Q: What does r2SCAN give for Ba3C6F5 in P3m1?
A: The average volume per atom is 14.7 Å3/atom.

Task: estimate the r2SCAN result for W2Cr4Al3C3 in C2/c.
Answer: average volume per atom 11.9 Å3/atom